{"compound": "IrCa2C2", "space_group": "P-3m1", "method": "r²SCAN", "B0 [GPa]": 84}
{"compound": "ScBi2AgS5", "space_group": "Cmc21", "method": "r²SCAN", "B0 [GPa]": 37}
{"compound": "BiGa2P", "space_group": "I-42d", "method": "r²SCAN+rVV10", "B0 [GPa]": 63}
{"compound": "Be4Ac3YO10", "space_group": "P1", "method": "r²SCAN", "B0 [GPa]": 144}
{"compound": "SnCu2MgSe4", "space_group": "Pmn21", "method": "PBEsol", "B0 [GPa]": 60}
{"compound": "Co2Sr2Ge2N", "space_group": "C2/m", "method": "r²SCAN", "B0 [GPa]": 62}
{"compound": "alpha-TiO", "space_group": "C2/m", "method": "r²SCAN", "B0 [GPa]": 207}
{"compound": "TaGaSrO5", "space_group": "C2/c", "method": "PBEsol", "B0 [GPa]": 112}
{"compound": "Cr2Ag5F12", "space_group": "C2/m", "method": "r²SCAN+U", "B0 [GPa]": 59}
{"compound": "Rh3Lu2Ge", "space_group": "R-3m", "method": "MACE-MPA-0 (machine-learned potential)", "B0 [GPa]": 147}
{"compound": "Pd2Ca2Ge3", "space_group": "Cmcm", "method": "r²SCAN", "B0 [GPa]": 87}
{"compound": "GaMg6O8", "space_group": "Fm-3m", "method": "r²SCAN", "B0 [GPa]": 148}
{"compound": "Pt2PdCdO6", "space_group": "Cmmm", "method": "r²SCAN", "B0 [GPa]": 213}
{"compound": "In2Cd2Pt3", "space_group": "R-3m", "method": "r²SCAN", "B0 [GPa]": 124}
{"compound": "FeCo3MgO8", "space_group": "C2/m", "method": "r²SCAN+U", "B0 [GPa]": 118}
{"compound": "Ca4Ni4Ga", "space_group": "C2/m", "method": "r²SCAN", "B0 [GPa]": 58}
{"compound": "Ni3O5B", "space_group": "Pbam", "method": "r²SCAN", "B0 [GPa]": 203}